Computed values

SevenNet-l3i5 (machine-learned potential) gives In2GeSiO7 (Cm, No. 8) a volume of the conventional unit cell (22 atoms) of 284.0 Å³.
DFT-r2SCAN predicts that heazlewoodite (Ni3S2) has a volume of the conventional unit cell (hexagonal axes, Z = 3) of 197.0 Å³ and a volume per atom of 13.13 Å³.
MS2 predicts that cubic perovskite CoRbF3 has a volume of the conventional unit cell of 69.80 Å³ and a number of formula units Z of 1.
DFT-PBE gives HfTiC (R3m) a volume of the conventional unit cell (hexagonal axes) of 133.6 Å³ and a number of formula units Z of 3.
r²SCAN+rVV10 predicts that Sc3Ir5Si2 (scandium iridium silicide) (P4/mbm, No. 127) has a volume of the conventional unit cell (Z = 2) of 311.0 Å³.
PET-MAD-S 1.6 (machine-learned potential) predicts that V2C (vanadium carbide) (P-3m1, No. 164) has a volume of the conventional unit cell (3 atoms) of 32.25 Å³.
DFT-r2SCAN predicts that Ca6IrAg5 (Cmmm) has a volume of the conventional unit cell (Z = 2) of 573.8 Å³ and a volume per atom of 23.91 Å³.
DFT-PBEsol gives Tl3AsS4 (Pnma, No. 62) a volume of the conventional unit cell (32 atoms) of 851.5 Å³.
HSEsol gives CaPd2Pt2Ag (Imm2) a volume of the conventional unit cell (12 atoms) of 206.6 Å³.
B3LYP predicts that hexagonal Laves phase Mg2Ca has a volume of the conventional unit cell (Z = 4) of 342.7 Å³.
MS2 predicts that Ga6SbAs5 (P3m1, No. 156) has a volume of the conventional unit cell (Z = 1) of 286.7 Å³ and a volume per atom of 23.89 Å³.
DFT-r2SCAN predicts that KAsSe3 (Immm, No. 71) has a volume of the conventional unit cell of 632.4 Å³ and a number of formula units Z of 4.
SCC-DFTB (tight binding) predicts that fcc Ag has a volume of the conventional unit cell (4 atoms) of 77.06 Å³ and a volume per atom of 19.26 Å³.
DFT-r2SCAN gives HfNiGe (hafnium nickel germanide) (P63mc, No. 186) a volume of the conventional unit cell (Z = 2) of 93.00 Å³.
DFT-r2SCAN predicts that Mn2Co21B6 (Fm-3m) has a volume of the conventional unit cell of 1130 Å³, a number of atoms in the cell of 116 and a volume per atom of 9.740 Å³.
DFT (LDA) gives D019 Ti3Ga (P63/mmc) a volume of the conventional unit cell of 121.6 Å³ and a number of atoms in the cell of 8.